Calculated properties

Q: What does MACE-MPA-0+D3(BJ) (machine-learned potential) give for a 2D sheet of ordered InSe0.75S0.25 (#6) (1 monolayer)?
A: The cleavage energy is 0.3 J/m².

Q: What does DFT (r2SCAN) give for Ca2Rh5InGa2 (P4/mbm)?
A: The resistivity times mean free path along worst axis is 28.5 ×10⁻¹⁶ Ω m².

Q: What does PET-OMat-S (machine-learned potential) give for zirconium aluminum carbide (Zr3AlC) (#221) (remark: without LO-TO splitting)?
A: The highest zone-center phonon frequency is 594 cm⁻¹.

Task: estimate the DFT (r2SCAN) result for the Y-Pd-Ag compound Y2PdAg3 (#25).
Answer: elastic constant (C44) 0.6 GPa, elastic constant (C55) 16.8 GPa and elastic constant (C66) 20.7 GPa

Q: What does DFT (r2SCAN) give for the Y-Mg-Ag compound Y2Mg2Ag (#139)?
A: The permittivity at 633 nm (ε1) is -8.0 and the permittivity at 633 nm (ε2) is 17.

Q: What does DFT (r2SCAN) give for Sr5Rh2Bi (I4/mcm)?
A: The volume is 33 Å³ per atom.

Task: estimate the DFT (r2SCAN) result for GeSi2 (#119).
Answer: elastic Debye temperature 525.5 K

Q: What does DFT (PBEsol) give for Cd2InSbO6 (R3) (remark: without LO-TO splitting)?
A: The highest zone-center phonon frequency is 681 cm⁻¹.

Task: estimate the hybrid DFT (HSE06) result for ordered LaAl0.5Ga0.5 (#38).
Answer: lowest optical phonon at the zone centre (negative if imaginary) 73.64 cm⁻¹

Task: estimate the r2SCAN + SOC result for electrons in K2CuP (Cmcm).
Answer: Seebeck coefficient at 900 K (doping 1e+18 per cm³) -560 μV/K, Seebeck coefficient at 900 K (doping 1e+19 per cm³) -365 μV/K, Seebeck coefficient at 900 K (doping 1e+20 per cm³) -185 μV/K and Seebeck coefficient at 900 K (doping 1e+21 per cm³) -81 μV/K

Q: What does HSE06 (on a learned potential's structures, which DFT didn't relax again where its forces were small, with any size correction from that potential's own relaxations, and in HSE06's lattice) give for wolframite-type MoNiO4 (remark: here with no correction for the supercell's size)?
A: The migration barrier for O by vacancies along the easiest path, by HSE06 is 1.02 eV.

Q: What does DFT (r2SCAN) give for Y2BaSi3O10 (#11)?
A: The energy above hull is 0.0 meV/atom, the cohesive energy is 6.73 eV/atom and the density is 4.27 g/cm³.

Task: estimate the hybrid DFT (HSE06) result for barium scandium tin oxide (Ba2Sc2Sn2O) (#139).
Answer: theoretical band gap 0.0 eV

Q: What does DFT (r2SCAN) give for the Mn 2p core level of L10-ordered IrMn (reference: ferromagnetic MnP, in space group 62)?
A: The binding energy from the Fermi level is 639.15 eV, the binding energy shift is 0.45 eV, the initial state part of the shift is -0.10 eV and the screening part of the shift is 0.55 eV.

Task: estimate the r2SCAN+rVV10 result for Mg(CH2N5)2·4H2O (#2).
Answer: mean Bader charge (Mg) 1.77 e, mean Bader charge (C) 1.55 e, mean Bader charge (O) -1.31 e, mean Bader charge (N) -0.65 e and mean Bader charge (H) 0.57 e

Q: What does DFT (r2SCAN) give for the Mg-Au-Al compound MgAu8Al2 (#12)?
A: The states at the Fermi level per eV per atom of its element (Au 5d) is 0.060 and the states at the Fermi level per eV per atom of its element (Al 3p) is 0.30.

Task: estimate the DFT (PBEsol) result for zirconium arsenide (Zr2As) (#139) (-2% [001] uniaxial strain).
Answer: lowest optical phonon at the zone centre (negative if imaginary) 97.95 cm⁻¹

Task: estimate the DFT (r2SCAN) result for the Mg-Pt-In compound MgPt2In (#123).
Answer: absorption of a small sphere in water (400 to 700 nm) 18 μm²/μm³ and absorption of a small sphere in water (700 to 1350 nm) 5.9 μm²/μm³

Task: estimate the r2SCAN with HSE06 band edges result for Sn on In's site in Ba2InSbO6 (Fm-3m) (in the growth that favours it most) (remark: Its formation energy is below zero at every Fermi level, so either the crystal takes up this defect in bulk, or a competing phase that would limit it isn't listed).
Answer: formation energy with Fermi level at valence band top (charge +1) -2.77 eV and formation energy with Fermi level at valence band top (charge 0) -0.17 eV

Task: estimate the HSE06 + SOC result for p-type transport in AlNaP2S6 (#43).
Answer: highest power factor over relaxation time (300 K) 17 ×10¹⁰ W/(m K² s), highest power factor over relaxation time (600 K) 19 ×10¹⁰ W/(m K² s) and highest power factor over relaxation time (900 K) 18 ×10¹⁰ W/(m K² s)

Task: estimate the DFT (r2SCAN) result for ScRhAuZn (F-43m).
Answer: colour CIELAB (L*) 71, colour CIELAB (a*) 8, colour CIELAB (b*) 0.00 and colour CIELAB (C*) 8

Q: What does DFT (r2SCAN) give for the Sr-Ni compound Sr5Ni2 (#15)?
A: The mean Bader charge (Sr) is 0.96 e and the mean Bader charge (Ni) is -2.39 e.

Q: What does r2SCAN+rVV10 give for ThPo2 (#164)?
A: The mean electron effective mass is 1.00 electron masses.

Task: estimate the DFT (LDA) result for ZnBi2Te (R3m) (on the lattice of ZnSb2Te).
Answer: theoretical band gap 0.0 eV